{"compound": "zirconium nitride (Zr4N)", "space_group": "Pm-3m", "method": "DFT (r2SCAN)", "minimum Zr–N interatomic distance [angstrom]": 2.28, "minimum Zr–Zr interatomic distance [angstrom]": 3.23}